Computed values

## ordered Ge<sub>0.0625</sub>Si<sub>0.9375</sub> [P-1]
DFT (r2SCAN) results
elastic constant (C45): 4.1 GPa
elastic constant (C46): 5.2 GPa
elastic constant (C56): -5.0 GPa

## C15 CaRh<sub>2</sub>, neutral vacancy on the Rh sublattice (V<sub>Rh</sub>), 24-atom cell
DFT (r2SCAN) results
mean outward shift of the defect site's first shell of neighbours: 0.041 Å
largest shift of a host atom: 0.078 Å

## Hf2MoAu [P4/mmm]
hybrid DFT (HSE06) results
volume: 18.8 Å³/atom

## BaWP<sub>3</sub> [C2/m]
DFT-PBEsol results
formation energy: -0.40 eV/atom